{"formula": "CdZnTe₂(001) covered by HfGa₂", "xc": "r2SCAN", "interfacial energy γ [J/m2]": 0.67}
{"formula": "Zr₂Ni₁₄Si₃", "sg": "R3̄m, No. 166", "xc": "r2SCAN", "ratio of absorption cross-section to particle volume for a small sphere suspended in water at wavelengths of 400 to 700 nm [μm²/μm³]": 16, "ratio of absorption cross-section to particle volume for a small sphere suspended in water at wavelengths of 700 to 1350 nm [μm²/μm³]": 3.6}